{"compound": "MgHg4S5", "space_group": "I-4m2, tetragonal", "method": "r²SCAN+rVV10", "field gradient Vzz (Mg) [×10²¹ V/m²]": 0.66, "field gradient's asymmetry (Mg)": 0.00, "quadrupole coupling size (Mg) [MHz]": 3.17, "highest NQR line (Mg) [MHz]": 0.952}
{"compound": "SrInAsO", "space_group": "P6_3mc, hexagonal", "method": "r²SCAN", "field gradient Vzz (O) [×10²¹ V/m²]": 6.23, "field gradient's asymmetry (O)": 0.00, "quadrupole coupling size (O) [MHz]": 3.86, "highest NQR line (O) [MHz]": 1.16}